Simulation summary

Pd2B (space group I4/mcm) was studied in GGA-PBEsol, where its unit cell volume (12 atoms) equals 138.2 Å³.
Within r2SCAN-L, SrAuAl6 (space group No. 123) is found to have a unit cell volume (8 atoms) of 162.1 Å³.